Computed values

crystal & space group & theory & total magnetic moment [μB per formula unit] \\
\hline
MgZnO$_{2}$ & #33 & r2SCAN & 0.00 \\